DFT results

[r2SCAN+rVV10] Mn₃Te₂Se₄ (space group No. 156): cell volume (Z = 1) = 203.0 Å³
[DFT-LDA] rhombohedral beta-CuCNS: cell volume (hexagonal axes) = 191.0 Å³, number of atoms in the cell = 12
[r²SCAN] CaNi4Si4 (space group I4/m): cell volume = 260.8 Å³, number of formula units Z = 2
[r²SCAN] LaGa₂N₃ (space group No. 164): cell volume = 72.91 Å³, number of atoms in the cell = 6